tetragonal GeS2 in I-42d was studied in r2SCAN, where its volume of the unit cell (12 atoms) equals 291.1 Å³.
ScZrN in P3m1 was studied in r2SCAN, where its volume of the unit cell equals 48.75 Å³, its number of formula units Z equals 1 and its volume per atom equals 16.25 Å³.
Within PBE, L12 TiZn3 in Pm-3m is found to have a volume of the unit cell (4 atoms) of 60.40 Å³ and a volume per atom of 15.10 Å³.
CuAu-ordered InAlAs2 in P-4m2 was studied in r2SCAN, where its volume of the unit cell equals 101.8 Å³ and its number of formula units Z equals 1.
TaNbAs2O10 in Pmc21 was studied in PBE, where its volume of the unit cell (28 atoms) equals 456.2 Å³.
PtAu in P4/mmm was studied in revPBE, where its volume of the unit cell (2 atoms) equals 34.20 Å³.
Sc2InAlN4 in C2/m was studied in PBE, where its volume of the unit cell equals 178.8 Å³ and its number of atoms in the cell equals 16.
Within PBEsol, Ti2ZnSn in P4/mmm is found to have a volume of the unit cell of 67.22 Å³ and a number of formula units Z of 1.
Within r2SCAN+rVV10, moncheite (PtTe2) is found to have a volume of the unit cell of 75.16 Å³ and a number of formula units Z of 1.
Li2SiN2 in P-3m1 was studied in HSE06, where its volume of the unit cell (Z = 1) equals 38.75 Å³ and its volume per atom equals 7.750 Å³.
ZnInSbTe in P3m1 was studied in r2SCAN, where its volume of the unit cell (4 atoms) equals 128.6 Å³.
Within EAM (force field), ZrTaCoNi3 in R3m is found to have a volume of the unit cell (hexagonal axes, Z = 3) of 236.4 Å³.
Within r2SCANh, In24Al8AsP31 in R3m is found to have a volume of the unit cell (hexagonal axes) of 4648 Å³, a number of atoms in the cell of 192 and a volume per atom of 24.21 Å³.
ordered In0.5Ga0.5As0.125P0.875 in Pm was studied in PET-OMAD-S+D3(BJ) (machine-learned potential), where its volume of the unit cell equals 356.9 Å³ and its number of atoms in the cell equals 16.
Within PBEsol+D3(BJ), ordered Cs0.5K0.5MgSb0.25As0.75 in I4mm is found to have a volume of the unit cell (24 atoms) of 677.1 Å³.
Within vdW-DF3-opt2, In2Ga3BSb6 in Pmm2 is found to have a volume of the unit cell of 349.0 Å³ and a number of formula units Z of 1.
Within r2SCAN+D3(BJ), ordered In0.25Al0.75Sb in P3m1 is found to have a volume of the unit cell of 243.4 Å³ and a number of atoms in the cell of 8.
Within HISS, Al2TaN3O in Immm is found to have a volume of the unit cell of 164.8 Å³, a number of formula units Z of 2 and a volume per atom of 11.77 Å³.
Ba2TiSnO6 in Fm-3m was studied in PBEsol, where its volume of the unit cell (Z = 4) equals 532.0 Å³.
Within r2SCAN+U, TiVO4 in I-4 is found to have a volume of the unit cell of 489.1 Å³, a number of formula units Z of 8 and a volume per atom of 10.19 Å³.
Within PBE+D3(BJ), SnGeSb4Te8 in Cm is found to have a volume of the unit cell (28 atoms) of 868.1 Å³.
Within WC, BiAlO3 in R-3c is found to have a volume of the unit cell (hexagonal axes) of 325.1 Å³ and a number of formula units Z of 6.
Within PBE, Cs4CrS5 in Cc is found to have a volume of the unit cell (Z = 4) of 1651 Å³.
Within r2SCAN, Ni2ZrGe in P2_1/c is found to have a volume of the unit cell (16 atoms) of 228.2 Å³.